First-principles data

Formula & Space group & System & Method & Remark & Result \\
\hline
YNi4Zn & P-6m2 & - & r2SCAN & - & formation energy -0.3 eV/atom \\
NaAgXeO2 & I4_1/amd & - & r2SCAN & - & volume 25 Å³/atom \\
SrCuN & Pnma & - & r2SCAN & - & bulk over shear modulus 2.01; longitudinal sound speed 4.89 km/s; transverse sound speed 2.67 km/s; mean sound speed 2.98 km/s; Debye temperature 340 K; minimum lattice thermal conductivity 0.84 W/(m K) \\
stannite CuZn2GaSe4 & I-42m & gap: HSE06, wavelength: 589, thickness: 500 & an independent-particle absorption spectrum (r2SCAN, shifted to HSE06's gap) & - & calculated height of the onset of absorption above the band gap 0.08 eV; refractive index at 589 nm 2.91; birefringence at 589 nm 0.072 \\
AgAu5In4Sb4 & P-1 & - & vdW-DF & - & density of states within about 0.4 eV of the Fermi level 0.379 states/eV per atom \\
Al7S10 & R32 & electrons & r2SCAN with spin–orbit coupling & - & highest power factor over relaxation time (300 K) 9.3 ×10¹⁰ W/(m K² s); highest power factor over relaxation time (600 K) 15 ×10¹⁰ W/(m K² s); highest power factor over relaxation time (900 K) 17 ×10¹⁰ W/(m K² s) \\
B1 BaO & - & V_O, defect formation energy minimized over growth conditions & r2SCAN with HSE06 band edges & further charges may be stable & formation energy with Fermi level in mid gap -1.52 eV \\
ordered Zr0.75Ti0.25Se2 & R-3m & - & r2SCAN+rVV10 & - & energy above hull 25 meV/atom; cohesive energy 5.18 eV/atom; density 5.17 g/cm³ \\
Co2(OH)3Cl & C2/m & - & r2SCAN+U & - & magnetic moment 0.3 μB/atom \\
LiMg4Os2H13 & P6_3/mmc & V_Li & HSE06 & - & transition level above valence band (+1/-1) 1.96 eV; transition level below conduction band (+1/-1) 2.63 eV \\
K2YO6I & Fm-3m & under biaxial strain of +1% in the (001) plane & r2SCAN & - & energy relative to the unstrained cell 2.584 meV/atom; mean in-plane stress, positive in tension 2.896 GPa \\
Na4CdU3N8 & R-3m & - & r2SCAN shifted to the HSE06 gap & - & refractive index at 589 nm (across c) 3.01; refractive index at 589 nm (along c) 2.31 \\
LaYAu2 & P4/mmm & - & r2SCAN & - & colour CIELAB (L*) 80; colour CIELAB (a*) -9; colour CIELAB (b*) 11; colour CIELAB (C*) 14 \\
La2Ag3Al5 & Ibam & - & r2SCAN & - & electrons per atom (filled shells, Al 3p) 2.3; band centre from the Fermi level (filled shells, Al 3p) -2.57 eV \\
Ti5MoZn2 & I4/mmm & - & r2SCAN & - & interband ε2 (0.5 eV) 73; interband ε2 (0.75 eV) 49; interband ε2 (1 eV) 27; interband ε2 (1.25 eV) 25; interband ε2 (1.5 eV) 24; interband ε2 (2 eV) 20 \\
BaSbO3 & R-3 & - & r2SCAN & - & electron density of states mass 0.63 m_e; effective density of conduction states at 300 K 1.3e+19 per cm³; distance to the next conduction band 2.94 eV; hole mass 0.66 m_e; hole density of states mass 5.7 m_e; effective density of valence states at 300 K 3.4e+20 per cm³ \\
BaPd3S & Pm-3m & - & r2SCAN & - & volume 21 Å³/atom \\
Sc2SSe2 & C2/m & - & PBEsol & - & hole mass (harmonic mean over directions) 0.358 m_e; shear modulus (Hill average) 37.86 GPa; Young's modulus (Hill average) 92.65 GPa; Poisson's ratio (Hill average) 0.224; longitudinal speed of sound in a polycrystal 5.035 km/s \\
BeSe & P4_2/mnm & (001) surface plane, BeSe termination above BeSe, from the bulk band edges & r2SCAN & - & surface electron affinity 2.7 eV \\
TaPtNi2 & P4/mmm & - & PBEsol & - & formation energy -0.4 eV/atom \\
ordered In0.5Ga1.5O3 & P-1 & - & HSE06 & - & formation energy -1.9 eV/atom \\
Ba2TeSe5 & Cm & - & r2SCAN+rVV10 & - & elastic constant (C46) -11.2 GPa \\
HgGa4P4Se & R3m & O_P, Wyckoff position 3a (0, 0, 0.05) & r2SCAN with HSE06 band edges & - & transition level above valence band (+1/-1) 0.67 eV; transition level below conduction band (+1/-1) 0.97 eV \\
Ni7RhPt2 & P-1 & - & r2SCAN & - & mean Bader basin volume (Ni) 10.6 Å³; mean Bader basin volume (Rh) 13.9 Å³; mean Bader basin volume (Pt) 16.3 Å³ \\
Ta2CrB2 & P4/mbm & - & PBEsol & - & density 12.99 g/cm³; energy above competing phases -49 meV/atom; states at Fermi level 0.27 per eV per atom \\
YBiTe & P4/nmm & - & HSE06 & - & calculated band gap 0.0 eV \\
CdBO2(OH) & P21/c & - & r2SCAN & - & energy above hull 0.0 meV/atom; cohesive energy 4.84 eV/atom; density 4.72 g/cm³ \\
ordered Cd0.2Zn0.8Te0.8S0.2 & Imm2 & at T = 300 K & r2SCAN+rVV10 & - & cubic forces at classical thermal displacements percent of harmonic 22; four phonon percent of heat carrying phonons scattering 18; tunnelling percent of conductivity 2 \\
Tl7Ca2Cd12Te9F17 & P-4m2 & - & an estimate of the branch point (r2SCAN+rVV10) & - & height of the branch point above the valence-band top 0.26 eV \\
Ba2CaSnSe4 & P2/m & electrons & HSE06 with spin–orbit coupling & - & highest power factor over relaxation time (300 K) 12 ×10¹⁰ W/(m K² s); highest power factor over relaxation time (600 K) 37 ×10¹⁰ W/(m K² s); highest power factor over relaxation time (900 K) 64 ×10¹⁰ W/(m K² s) \\
rutile TiO2 & P42/mnm & - & MACE-MPA-0 (machine-learned potential) & - & lowest optical phonon at the zone centre (negative if imaginary) -111.3 cm⁻¹ \\
Sc2AgAu2 & P4/mbm & - & r2SCAN & - & field gradient Vzz (Sc) 2.89 ×10²¹ V/m²; field gradient's asymmetry (Sc) 0.50; quadrupole coupling size (Sc) 15.4 MHz; highest NQR line (Sc) 3.20 MHz; field gradient Vzz (Ag) 12.8 ×10²¹ V/m²; field gradient's asymmetry (Ag) 0.00 \\